Calculated properties

- RhMoTa₂ (P4/mmm): DFT-PBEsol θD^el 326.6 K
- ZrScCS (P-3m1): DFT-r2SCAN Sc 3d orbital occupancy per atom 1.7, DOS-weighted average of E − EF over occupied Sc 3d states -3.22 eV, Zr 4d orbital occupancy per atom 2.9, C 2p orbital occupancy per atom 3.4, DOS-weighted average of E − EF over occupied C 2p states -2.81 eV, S 3p orbital occupancy per atom 4.7
- Ga₂ZnNi₂ (P-3m1): DFT-r2SCAN L* 71, colour parameter a* 3, b* -5, CIELAB chroma C* 6
- BaVO(H₂PO₄)(PO₄)·H₂O (P2₁/c): r²SCAN+U magnitude of the V quadrupole coupling constant 5.47 MHz, highest-frequency V NQR line 1.17 MHz
- palladium (Pd), (311)-oriented surface, 5.8 Å film: vdW-DF-C09 vacuum work function 5.01 eV [measured: Pd (Fm-3m): work function 5 eV (photoelectric)]
- C₁₀H₈N₂ (P2₁/c): HSE06+D3(BJ) calculated Eg^dir 4.083 eV
- In₃Ir₂Ba (Cmcm): DFT-r2SCAN shear modulus 21.8 GPa, Young's modulus of elasticity 60.0 GPa, transverse contraction ratio 0.38, crystallographic density Dx 10.2 g/cm³, bulk modulus (K) 71.7 GPa, universal anisotropy index A^U 14
- monoclinic hafnium(IV) oxide, C–H complex (C_O–Hᵢ): DFT-r2SCAN (remark: C_O–H_i(+5) may not be converged) association energy (energy cost of separating the pair) for (C_O–Hᵢ)••••• from C_O•••• + Hᵢ• -0.52 eV
- SnPd₆Mn₂ (P-1): DFT-r2SCAN 3d-projected local density of states at the Fermi level per eV per manganese atom 0.21, 4d-projected local density of states at the Fermi level per eV per palladium atom 0.22, 5s-projected local density of states at the Fermi level per eV per tin atom 0.096, 5p-projected local density of states at the Fermi level per eV per tin atom 0.40
- HfW₂/Ge(111) Schottky junction: DFT-r2SCAN interfacial energy γ 0.48 J/m²
- Ba4AuO (P21/m): DFT-r2SCAN distance between the nearest barium and oxygen atoms 2.49 angstrom, distance between the nearest barium and gold atoms 3.31 angstrom
- PtK₂Cl₃F (Amm2): r²SCAN+SOC r2SCAN Eg w/ SOC 1.82 eV